First-principles data

Crystal, Space group, Case, Method, Result, lab value
VWMo6, P4/mmm, -, DFT-r2SCAN, ΔE_hull 2 meV/atom; E_coh 5.86 eV per atom; density of states at the Fermi energy 0.46 per eV per atom; band-structure Sommerfeld coefficient γ_band 8.72 mJ/(mol K²); density ρ 10.95 g/cc; formation energy per atom including spin-orbit coupling -0.057 eV per atom, -
post-titanite CaGe2O5, -, -, "r²SCAN, quasi-harmonic to first order, at constant pressure, with the electrons' part, if any", heat capacity at constant pressure at room temperature (r2SCAN) 145.6 J/(mol K), -
Rb3Ce2ZrS6, C2/m, -, r²SCAN+rVV10, ΔE_hull 47 meV/atom; E_coh 4.93 eV per atom; density of states at the Fermi energy 0.28 per eV per atom; band-structure Sommerfeld coefficient γ_band 8.0 mJ/(mol K²); density ρ 4.11 g/cc, -
Sc4HfZr3N8, "R-3m, #166", -, DFT-r2SCAN, ΔE_hull 10 meV/atom; E_coh 6.96 eV per atom; density of states at the Fermi energy 0.24 per eV per atom; band-structure Sommerfeld coefficient γ_band 9.1 mJ/(mol K²); density ρ 6.63 g/cc; formation energy per atom including spin-orbit coupling -2.098 eV per atom, -
Fe2MnGa, I4/mmm, -, DFT-r2SCAN, ΔE_hull 88 meV/atom; E_coh 3.90 eV per atom; density of states at the Fermi energy 0.95 per eV per atom; band-structure Sommerfeld coefficient γ_band 9.00 mJ/(mol K²); density ρ 7.48 g/cc, -
Zr3CP, "Cmcm, #63", -, DFT-r2SCAN, ΔE_hull 0.0 meV/atom; E_coh 6.79 eV per atom; density of states at the Fermi energy 0.38 per eV per atom; band-structure Sommerfeld coefficient γ_band 4.55 mJ/(mol K²); density ρ 6.31 g/cc, -
Be3(PO4)2·2H2O, "C2/c, #15", -, DFT-r2SCAN, vib. entropy (50 K) 11 J/(mol K); vib. entropy (100 K) 44 J/(mol K); vib. entropy (200 K) 129 J/(mol K); vib. entropy (298 K) 213 J/(mol K); vib. entropy (600 K) 428 J/(mol K); vib. entropy (1000 K) 625 J/(mol K), -
Na2ZnGeO4, "Pc, #7", -, DFT-r2SCAN, vib. entropy (50 K) 12.8 J/(mol K); vib. entropy (100 K) 46.4 J/(mol K); vib. entropy (200 K) 116.0 J/(mol K); vib. entropy (298 K) 173.6 J/(mol K); vib. entropy (600 K) 294.4 J/(mol K); vib. entropy (1000 K) 392.0 J/(mol K), -
Mo, Im-3m, +1.5% uniaxial strain along [001], PBEsol+DMFT, electronic specific heat coefficient 1.543 mJ/(mol K²), "unstrained Mo (bcc, Im-3m): Sommerfeld coefficient = 1.8 mJ/(mol K²)"
Sc6In2BO, Fm-3m, -, DFT-r2SCAN, ΔE_hull 0.0 meV/atom; E_coh 4.94 eV per atom; density of states at the Fermi energy 0.40 per eV per atom; band-structure Sommerfeld coefficient γ_band 9.5 mJ/(mol K²); density ρ 4.64 g/cc, -
Fe2Pd9Cu, "P4/mmm, #123", -, DFT-r2SCAN, ΔE_hull 22 meV/atom; E_coh 4.30 eV per atom; density of states at the Fermi energy 0.77 per eV per atom; band-structure Sommerfeld coefficient γ_band 21.7 mJ/(mol K²); density ρ 10.96 g/cc, -
Ba3Pd2Bi4, "C2/m, #12", -, r²SCAN+rVV10, ΔE_hull 31 meV/atom; E_coh 3.71 eV per atom; density of states at the Fermi energy 0.19 per eV per atom; band-structure Sommerfeld coefficient γ_band 4.14 mJ/(mol K²); density ρ 8.06 g/cc; formation energy per atom including spin-orbit coupling -0.839 eV per atom, -
Zn3NiTe5, "P3, #143", -, "PET-OMat, harmonic, at constant volume, on a structure that the potential relaxed and DFT didn't", harmonic phonon heat capacity at 298 K calculated with a machine-learned potential 216.9 J/(mol K), -
BaV4O9, "P2/c, #13", -, r²SCAN+U, vib. entropy (50 K) 20 J/(mol K); vib. entropy (100 K) 64 J/(mol K); vib. entropy (200 K) 168 J/(mol K); vib. entropy (298 K) 260 J/(mol K); vib. entropy (600 K) 465 J/(mol K); vib. entropy (1000 K) 634 J/(mol K), -
VCr4Al, "F-43m, #216", -, DFT-r2SCAN, ΔE_hull 262 meV/atom; E_coh 3.57 eV per atom; density of states at the Fermi energy 0.42 per eV per atom; band-structure Sommerfeld coefficient γ_band 5.88 mJ/(mol K²); density ρ 6.39 g/cc, -
NbMo, "Pm-3m, #221", -, DFT-PBEsol, average linear thermal expansion coefficient at room temperature 5.529 ppm/°C; Grüneisen parameter at room temperature 1.618; heat capacity at room temperature under constant pressure 47.56 J/(mol K); S(298.15 K) 58.32 J/(mol K), -
Sc6CuAu5, "Cmmm, #65", -, DFT-r2SCAN, ΔE_hull 3 meV/atom; E_coh 4.53 eV per atom; density of states at the Fermi energy 0.61 per eV per atom; band-structure Sommerfeld coefficient γ_band 17.3 mJ/(mol K²); density ρ 9.58 g/cc; formation energy per atom including spin-orbit coupling -0.794 eV per atom, -
Li2VO2, "P-3m1, #164", -, "harmonic phonons (r²SCAN+U, with PBEsol+U's Born charges)", phonon heat capacity at 298 K in the harmonic approximation (r2SCAN+U) 89.0 J/(mol K); harmonic CV per unit volume at 298 K from r2SCAN with a Hubbard U correction 3.39 MJ/(m³·K), -
CaNi2Sn, R-3m, -, DFT-r2SCAN, ΔE_hull 49 meV/atom; E_coh 3.99 eV per atom; density of states at the Fermi energy 0.57 per eV per atom; band-structure Sommerfeld coefficient γ_band 5.36 mJ/(mol K²); density ρ 5.79 g/cc; formation energy per atom including spin-orbit coupling -0.328 eV per atom, -
Ti3Cu2Zn, P2/m, -, DFT-r2SCAN, ΔE_hull 32 meV/atom; E_coh 4.04 eV per atom; density of states at the Fermi energy 0.55 per eV per atom; band-structure Sommerfeld coefficient γ_band 7.80 mJ/(mol K²); density ρ 6.37 g/cc, -
Y4Cu2In5, P2/m, -, DFT-r2SCAN, ΔE_hull 68 meV/atom; E_coh 3.78 eV per atom; density of states at the Fermi energy 0.57 per eV per atom; band-structure Sommerfeld coefficient γ_band 14.7 mJ/(mol K²); density ρ 6.67 g/cc, -
Zr2TiPt4Si4, "Immm, #71", -, PBEsol+DMFT, electronic specific heat coefficient 7.22 mJ/(mol K²), -
La7Pt3, "P6_3mc, #186", -, DFT-r2SCAN, ΔE_hull 0.0 meV/atom; E_coh 5.30 eV per atom; density of states at the Fermi energy 0.99 per eV per atom; band-structure Sommerfeld coefficient γ_band 23.3 mJ/(mol K²); density ρ 8.43 g/cc; formation energy per atom including spin-orbit coupling -0.831 eV per atom, -
Si(SO4)2, "C2/m, #12", -, r²SCAN+rVV10, heat capacity at constant volume (50 K) 25 J/(mol K); heat capacity at constant volume (100 K) 57 J/(mol K); heat capacity at constant volume (200 K) 118 J/(mol K); heat capacity at constant volume (298 K) 161 J/(mol K); heat capacity at constant volume (600 K) 228 J/(mol K); heat capacity at constant volume (1000 K) 255 J/(mol K), -
Cu9(PO4)8, "P-1, #2", -, DFT-r2SCAN, ΔE_hull 87 meV/atom; E_coh 4.70 eV per atom; density of states at the Fermi energy 0.14 per eV per atom; band-structure Sommerfeld coefficient γ_band 16.2 mJ/(mol K²); density ρ 3.80 g/cc, -
FeB2O4, "P-1, #2", -, r²SCAN+U, heat capacity at constant volume (50 K) 7.0 J/(mol K); heat capacity at constant volume (100 K) 26.6 J/(mol K); heat capacity at constant volume (200 K) 65.1 J/(mol K); heat capacity at constant volume (298 K) 95.9 J/(mol K); heat capacity at constant volume (600 K) 143.5 J/(mol K); heat capacity at constant volume (1000 K) 161.7 J/(mol K), -
VCr2Pd8, "C2/m, #12", -, DFT-r2SCAN, ΔE_hull 17 meV/atom; E_coh 4.23 eV per atom; density of states at the Fermi energy 0.85 per eV per atom; band-structure Sommerfeld coefficient γ_band 22.0 mJ/(mol K²); density ρ 10.35 g/cc, -
Ca3PtPd8, "R-3m, #166", -, PBEsol+DMFT, electronic specific heat coefficient 24.56 mJ/(mol K²), -
Gd7HfV7SiO32, I222, -, "harmonic phonons (r²SCAN, with PBEsol+U's Born charges)", "upper-to-lower edge frequency ratio of the lowest phonon band gap (r2SCAN, 1 if no gap) 1.1; ZPVE (r²SCAN) 72.1 meV/atom; vib. entropy (298 K, r2SCAN) 960 J/(mol K); CV(298 K) from r2SCAN harmonic phonons 883 J/(mol K)", -
VFe4S4, "I4/m, #87", -, PBEsol+DMFT, electronic specific heat coefficient 67.014 mJ/(mol K²), -
SiC, I212121, -, PET-OMAD-S (machine-learned potential), frequency of the lowest Γ-point optical mode (negative values denote imaginary frequencies) 256.2 cm^-1; average linear thermal expansion coefficient at room temperature 1.122 ppm/°C; Grüneisen parameter at room temperature 0.252; heat capacity at room temperature under constant pressure 30.96 J/(mol K); S(298.15 K) 23.10 J/(mol K), "SiC (alpha (6H), P63mc): standard entropy = 16.485 J/(mol K) (298.15 K, low-temperature calorimetry); SiC (phase not stated): Grüneisen parameter = 0.76 (high-temperature value, thermal expansion); SiC (α (6H), P63mc): heat capacity = 27.6 J/(mol K) (single crystal); SiC (α, P63mc): linear thermal expansion coefficient = 4.3 10⁻⁶/K (particles)"
MoNi3, "P6_3/mmc, #194", -, PBEsol+DMFT, electronic specific heat coefficient 12.816 mJ/(mol K²), -